compound; symmetry; functional; result
rhombohedral SnHf₂P; R3m; r2SCAN meta-GGA; "energy above hull 84 meV/atom; cohesive energy 5.71 eV/atom; states at Fermi level 0.36 per eV per atom; unenhanced Sommerfeld coefficient 3.40 mJ/(mol K²); density 10.3 g/cm³; formation energy with spin-orbit coupling -0.866 eV/atom"
tetragonal Pt₂PdY; P4/mmm; r2SCAN meta-GGA; "energy above hull 0.0 meV/atom; cohesive energy 5.91 eV/atom; states at Fermi level 0.61 per eV per atom; unenhanced Sommerfeld coefficient 5.72 mJ/(mol K²); density 14.14 g/cm³; formation energy with spin-orbit coupling -0.977 eV/atom"
Mg2Zr2PdAuIn2; P-4m2; PBEsol+DMFT; electronic heat capacity coefficient γ 8.128 mJ/(mol K²)
cubic IrV₂Ti; F4̄3m; r2SCAN meta-GGA; "energy above hull 49 meV/atom; cohesive energy 5.85 eV/atom; states at Fermi level 0.55 per eV per atom; unenhanced Sommerfeld coefficient 5.20 mJ/(mol K²); density 10.04 g/cm³; formation energy with spin-orbit coupling -0.572 eV/atom"